Simulation summary

Formula  Symmetry  System  measured  Functional  Remark  Result
La-Rh-Al compound LaRh2Al3  P6/mmm  -  -  r2SCAN meta-GGA  -  states at the Fermi level 0.55 per eV per atom
CoAsO4  I4_1md  at 300 K  -  r2SCAN+U  -  frequency below which heat is carried (50%) 128 cm-1; frequency below which heat is carried (90%) 280 cm-1
yttrium cobalt nickel germanide (Y2Co3NiGe4)  P-4m2  -  -  r2SCAN meta-GGA  -  nearest neighbours (Co–Ge) 2.31 Å; nearest neighbours (Ni–Ge) 2.38 Å; nearest neighbours (Y–Ge) 3.09 Å
scandium molybdenum boride (ScMoB3)  Cmcm  -  -  r2SCAN meta-GGA  -  nearest neighbours (B–B) 1.80 Å; nearest neighbours (Mo–B) 2.37 Å; nearest neighbours (Sc–B) 2.45 Å
In(OH)3  R-3  -  In(OH)3 (Im-3): formation enthalpy = -895 kJ/mol (298 K)  revPBE  -  energy of formation -1.11 eV per atom
Pt-Al-Sn compound Pt7AlSn2  I4/mmm  -  -  r2SCAN meta-GGA  -  colour CIELAB (L*) 81; colour CIELAB (a*) 0.00; colour CIELAB (b*) 0.00; colour CIELAB (C*) 0.00
neodymium tungsten nitride (NdWN3)  Pca2_1  (1 1 0) surface plane  -  r2SCAN meta-GGA  perhaps lowered by a distortion  surface energy 1.40 J/m²
crocoite (PbCrO4)  -  -  formation enthalpy = -915 kJ/mol (monoclinic)  r2SCAN+D4  -  energy of formation -1.81 eV per atom